compound	symmetry	functional	result
Al2V3Mo2	R-3m	MACE-MPA-0 (machine-learned potential)	unit cell volume (hexagonal axes) 304.9 Å³; number of formula units Z 3; volume per atom 14.52 Å³
HgZnPdF6	P-31c	r²SCAN	unit cell volume 250.6 Å³; number of formula units Z 2
Yb$_2$Pd$_5$Pt intermetallic	No. 139	r²SCAN	cell volume 270.8 Å³; number of formula units Z 2
PtAlO2	P63/mmc	r²SCAN	conventional cell volume (Z = 2) 82.88 Å³
NbAlMo intermetallic	No. 156	PET-MAD-S 1.6 (machine-learned potential)	unit-cell volume (Z = 1) 48.96 Å³
Rh$_6$PdCu intermetallic	No. 5	PET-OMAD-S (machine-learned potential)	unit cell volume 642.1 Å³; number of formula units Z 6; volume per atom 13.38 Å³
europium yttrium titanium oxide EuYTiO$_5$	No. 11	r²SCAN	unit cell volume (16 atoms) 218.4 Å³
yttrium manganese oxide Y$_2$MnO$_5$	No. 12	GGA-PBEsol	conventional cell volume 402.2 Å³; number of atoms in the cell 32
YLF	No. 88	r²SCAN	cell volume V (Z = 4) 285.4 Å³
LaIrPdP2	P4/nmm	r²SCAN	unit-cell volume (Z = 2) 175.7 Å³
cobalt platinum tungsten phosphide CoPtW$_2$P$_4$	No. 164	GGA-PBEsol	unit cell volume (Z = 1) 110.7 Å³
lead cadmium tin sulfide Pb$_3$CdSnS$_5$	No. 160	AM05	conventional cell volume (hexagonal axes) 738.4 Å³; number of formula units Z 3
Sc$_5$BN$_6$	No. 156	r²SCAN	unit cell volume (12 atoms) 158.9 Å³
TaSn$_2$VTe$_7$Se	No. 6	vdW-DF2	unit cell volume 419.6 Å³; number of formula units Z 1
Rb$_8$IBr$_4$Cl$_3$	No. 166	r2SCAN+rVV10	unit cell volume (hexagonal axes) 1890 Å³; number of formula units Z 3; volume per atom 39.37 Å³
indium selenide In$_3$Se$_2$	No. 166	DFT-LDA	volume of the unit cell (hexagonal axes) 371.7 Å³; number of atoms in the cell 15
titanium niobium carbide Ti$_2$NbC$_2$	No. 15	r²SCAN	cell volume V 250.8 Å³; number of atoms in the cell 20; volume per atom 12.54 Å³
PtCuGaIn intermetallic	No. 216	rSCAN	volume of the unit cell 252.7 Å³; number of formula units Z 4; volume per atom 15.80 Å³
barium gold phosphide Ba$_2$AuP	No. 160	PET-OMAD-S (machine-learned potential)	unit-cell volume (hexagonal axes) 421.2 Å³; number of atoms in the cell 12
beryllium oxide	No. 225	GGA-PBE	unit cell volume 48.36 Å³; number of formula units Z 4
Rh₂UGe₂	No. 139	r²SCAN	unit-cell volume 176.9 Å³; number of atoms in the cell 10
rhombohedral strontium uranate	-	r²SCAN	conventional cell volume (hexagonal axes) 247.0 Å³; number of formula units Z 3
tantalum niobium telluride TaNb$_5$Te$_6$	No. 189	GGA-PBEsol	cell volume 251.5 Å³; number of atoms in the cell 12
SnHfSi$_2$O$_8$	No. 119	GGA-PBE	conventional cell volume 264.4 Å³; number of formula units Z 2
geversite (platinum diantimonide)	-	GGA-PBEsol	unit-cell volume 269.8 Å³; number of formula units Z 4
Lu$_2$MnPd$_2$ intermetallic	No. 71	r²SCAN	unit cell volume (Z = 2) 200.5 Å³
Mn2Fe5Co	Imm2	MACE-MPA-0 (machine-learned potential)	unit cell volume (Z = 2) 174.4 Å³; volume per atom 10.90 Å³
Al$_5$In$_2$Sb$_4$As$_3$	No. 160	r2SCAN+SOC	volume of the unit cell (hexagonal axes) 1182 Å³; number of formula units Z 3
scandium niobium bismuth arsenide Sc$_2$Nb$_2$BiAs	No. 63	SevenNet-l3i5 (machine-learned potential)	cell volume 503.1 Å³; number of atoms in the cell 24; volume per atom 20.96 Å³
YLaSbTe	No. 160	r2SCAN+rVV10	unit cell volume (hexagonal axes, 12 atoms) 381.6 Å³
strontium platinum arsenide SrPtAs	No. 187	PBEsol+SOC	cell volume V 69.20 Å³; number of formula units Z 1
niobium titanium oxide NbTi$_3$O$_8$	No. 25	GGA-PBEsol	cell volume (12 atoms) 207.7 Å³; volume per atom 17.31 Å³